CoPd2Pt5 in I4/mmm; r2SCAN with spin–orbit coupling; orbital moment of Co with magnetisation in the [0 1 0.06] direction 0.014 Bohr magnetons; orbital moment of Pd with magnetisation in the [0 1 0.06] direction 0.000 Bohr magnetons; m_orb(Co) for M ∥ a 0.023 Bohr magnetons; m_orb(Pd) for M ∥ a 0.003 Bohr magnetons
WFePd6 in P4/mmm; r2SCAN with spin–orbit coupling; W orbital moment for magnetization along the b axis -0.046 Bohr magnetons
Co2Ni5Ir in Immm, orthorhombic; r2SCAN with spin–orbit coupling; Co orbital magnetic moment (spin quantization axis along c) 0.082 Bohr magnetons
Hf2NbMn in P4/mmm; r2SCAN with spin–orbit coupling; m_orb(Mn) for M ∥ a -0.052 Bohr magnetons
shandite Co3In2S2; r2SCAN with spin–orbit coupling; μ_orb of Co (spins ∥ [110]) 0.036 Bohr magnetons
YFeCo2 in R-3m, rhombohedral; r2SCAN with spin–orbit coupling; Co orbital magnetic moment (spin quantization axis along c) 0.090 Bohr magnetons; m_orb(Co) for M ∥ a 0.084 Bohr magnetons
V2CuGa in P4/mmm; r2SCAN with spin–orbit coupling; V orbital magnetic moment (spin quantization axis along c) -0.017 Bohr magnetons; m_orb(V) for M ∥ a -0.019 Bohr magnetons
Mn2Rh in Cmcm, orthorhombic; r2SCAN with spin–orbit coupling; Rh orbital magnetic moment (spin quantization axis along c) 0.009 Bohr magnetons; Rh orbital moment for magnetization along the b axis -0.005 Bohr magnetons
MnCo2Ni8 in C2/m, monoclinic; r2SCAN with spin–orbit coupling; Co orbital moment for magnetization along the b axis 0.074 Bohr magnetons
Ti2Co3Zn in P4/mmm, tetragonal; r2SCAN with spin–orbit coupling; Ti orbital magnetic moment (spin quantization axis along c) -0.009 Bohr magnetons
ScTiAu6 in Pmm2; r2SCAN with spin–orbit coupling; Sc orbital moment for magnetization along the b axis 0.002 Bohr magnetons; Ti orbital moment for magnetization along the b axis 0.007 Bohr magnetons; m_orb(Ti) for M ∥ a 0.003 Bohr magnetons
NiRh5Zn4 in P4/mmm; r2SCAN with spin–orbit coupling; Ni orbital magnetic moment (spin quantization axis along c) 0.077 Bohr magnetons; m_orb(Ni) for M ∥ a 0.083 Bohr magnetons
NbMn2Ga5 in I4/mmm, tetragonal; r2SCAN with spin–orbit coupling; Nb orbital magnetic moment (spin quantization axis along c) -0.005 Bohr magnetons; m_orb(Nb) for M ∥ a -0.005 Bohr magnetons
MnNi2Al5 in I4/mmm, tetragonal; r2SCAN with spin–orbit coupling; Ni orbital magnetic moment (spin quantization axis along c) 0.005 Bohr magnetons; m_orb(Ni) for M ∥ a 0.002 Bohr magnetons
FeCoAl2 in I4/mmm, tetragonal; r2SCAN with spin–orbit coupling; m_orb(Co) for M ∥ a 0.027 Bohr magnetons
vanadium monosulfide in P6_3/mmc, hexagonal; r2SCAN with spin–orbit coupling; V orbital magnetic moment (spin quantization axis along c) -0.022 Bohr magnetons; μ_orb of V (spins ∥ [120]) -0.019 Bohr magnetons